- HfTi2Ni3PdAs4 [Pm]: DFT-r2SCAN hull distance 33 meV atom⁻¹, cohesive energy 4.87 eV per atom, DOS at the Fermi level 0.19 per eV per atom, bare linear specific-heat coefficient γb 4.8 mJ/(mol K²), D_calc 8.39 g/cm3, heat of formation with spin-orbit effects included -0.752 eV per atom
- CuGa2 alloyed with Ag at 3 of 7 Cu positions and Al at 5 of 14 Ga positions: DFT-r2SCAN (remark: it fails the test of stability) relative formation volume ΔVf/V_elements -1.75 %, formation energy -0.0298 eV/atom, decomposition energy (compound minus competing phases) 0.065 eV/atom